First-principles data

Q: What does WC give for a neutral Sb-on-Lu antisite in Ba2LuO6Sb (space group Fm-3m, No. 225) (40 atoms per supercell, pure elements as reference)?
A: The defect formation energy is 7.10 eV.

Task: estimate the DFT-r2SCAN result for CaCuAuP (space group #129).
Answer: elastic constant (C11) 151 GPa, elastic constant (C12) 75.2 GPa, elastic constant (C13) 49.5 GPa, elastic constant (C33) 89.7 GPa, elastic constant (C44) 13.3 GPa and elastic constant (C66) 66.6 GPa

Task: estimate the DFT-HSE06 result for Sn2VF6 (space group C2/c).
Answer: calculated band gap 2.59 eV

Q: What does HSE06 + spin-orbit coupling give for conduction-band electrons in AgCu2TaSe4 (space group #111)?
A: The highest power factor over relaxation time (with a coefficient of at least 100 microvolt per K, 300 K) is 12 ×10¹⁰ W/(m K² s).

Q: What does DFT-r2SCAN give for Mg2SiO4 (space group Fd-3m)?
A: The electron Frohlich coupling is 1.63, the electron polaron binding is 160 meV, the electron polaron mass is 0.55 m_e and the mean longitudinal polar phonon is 96 meV.

Task: estimate the DFT-HSE06 result for F(Se) in Y2Hf2O5Se2 (space group #139).
Answer: transition level above valence band (+1/0) 3.06 eV and transition level below conduction band (+1/0) 0.04 eV

Q: What does r2SCAN with HSE06 band edges give for Zn vacancy in ZnAs (space group Pbca) (in the growth that favours it most) (remark: further charges may be stable)?
A: The formation energy with Fermi level in mid gap is 0.49 eV.

Task: estimate the r2SCAN+rVV10 result for C3H9BF3P (space group #11).
Answer: vibrational free energy (50 K) 205 meV/atom, vibrational free energy (100 K) 204 meV/atom, vibrational free energy (200 K) 197 meV/atom, vibrational free energy (298 K) 186 meV/atom, vibrational free energy (600 K) 131 meV/atom and vibrational free energy (1000 K) 20 meV/atom

Q: What does BEEF-vdW give for α-NiS (space group #194)?
A: The energy of formation is -0.24 eV per atom.
Experiment gives NiS (P63/mmc) a formation enthalpy of -92.8 kJ/mol (NiAs type, 298 K).

Task: estimate the DFT-r2SCAN result for MgGa3Al (space group #64).
Answer: nearest neighbours (Ga–Ga) 2.58 Å, nearest neighbours (Ga–Al) 2.63 Å and nearest neighbours (Mg–Ga) 2.81 Å

Q: What does DFT-HSE06 give for Pt2Ni3Sn4 (space group #156)?
A: The density of states within about 0.2 eV of the Fermi level is 0.345 states/eV per atom.

Task: estimate the r2SCAN+rVV10 result for K3La3CeSe8 (space group #166).
Answer: hole mass (in the ab plane) 2.1 m_e and hole mass (along c) 6.8 m_e